DFT results

SevenNet-0 (machine-learned potential) run on CuPtF6 in P-1 (remark: doubtful) finished: volume of the conventional unit cell (16 atoms) = 208.3 Å³